Computed values

formula & symmetry & theory & V_zz at the Hf nucleus [×10²¹ V/m²] & electric field gradient asymmetry η at the hafnium nucleus & unsigned quadrupole coupling constant (QCC) of Hf [MHz] & highest pure quadrupole resonance frequency of hafnium [MHz] & V_zz at the Co nucleus [×10²¹ V/m²] & electric field gradient asymmetry η at the cobalt nucleus \\
\hline
ZnCoHf2 & P4/mmm & r2SCAN & 2.38 & 0.00 & 194 & 41.6 & -0.70 & 0.00 \\